Calculated properties

Calculations on Al$_5$Ru$_2$Co$_2$Rh (P4/mmm, no. 123) with r2SCAN yield a unit cell volume of 125.1 Å³, a number of formula units Z of 1 and a volume per atom of 12.51 Å³.

With r2SCAN+rVV10, we obtain for HfNd$_2$Rb$_2$S$_6$ (C2/m, no. 12) a volume of the conventional unit cell (Z = 2) of 646.4 Å³ and a volume per atom of 29.38 Å³.

With RPBE, we obtain for GaInAsBi (P3m1, no. 156) a unit cell volume (4 atoms) of 129.8 Å³.

Calculations on LaGeSi (I-4m2, no. 119) with SevenNet-l3i5 (machine-learned potential) yield a unit cell volume (12 atoms) of 277.0 Å³.

With LDA, we obtain for W$_3$V$_2$C$_2$N$_3$ (Pm, no. 6) a unit cell volume (Z = 1) of 93.93 Å³.

Calculations on cubic perovskite cadmium zirconate with MACE-MPA-0 (machine-learned potential) yield a unit cell volume (Z = 1) of 71.68 Å³.

With rMS-RPBEl, we obtain for HfSi2 (P6222) a unit cell volume (9 atoms) of 144.3 Å³.

With PBE0, we obtain for MoAl$_6$Lu$_{17}$O$_{36}$ (P1, no. 1) a volume of the unit cell of 741.6 Å³, a number of formula units Z of 1 and a volume per atom of 12.36 Å³.

With r2SCAN, we obtain for Ni$_7$Gd$_2$ (R-3m, no. 166) a unit cell volume (hexagonal axes) of 753.3 Å³ and a number of atoms in the cell of 54.

With HSE12+SOC, we obtain for In$_4$CuAu (P4/mmm, no. 123) a unit cell volume of 133.2 Å³, a number of atoms in the cell of 6 and a volume per atom of 22.19 Å³.

Calculations on GaVHf (Imma, no. 74) with r2SCAN yield a unit cell volume of 202.6 Å³, a number of atoms in the cell of 12 and a volume per atom of 16.88 Å³.

With MACE-MPA-0 (machine-learned potential), we obtain for ordered Ba$_3$Hf$_{0.5}$Zr$_{1.5}$O$_7$ (Amm2, no. 38) a unit cell volume (48 atoms) of 795.8 Å³ and a volume per atom of 16.58 Å³.

Calculations on Sn$_2$GaAg (P4/mmm, no. 123) with r2SCAN+D3(BJ) yield a cell volume of 86.75 Å³ and a number of atoms in the cell of 4.

Calculations on Ge2SSe3 (C2) with r2SCAN+D3(BJ)-ATM yield a volume of the unit cell (12 atoms) of 316.1 Å³.

With PET-MAD-S 1.6 (machine-learned potential), we obtain for rubidium cyanamide (C2/m, no. 12) a cell volume V (Z = 2) of 205.6 Å³.

Calculations on B2AsSb (P3m1) with PBEsol yield a volume of the conventional unit cell (Z = 1) of 62.88 Å³ and a volume per atom of 15.72 Å³.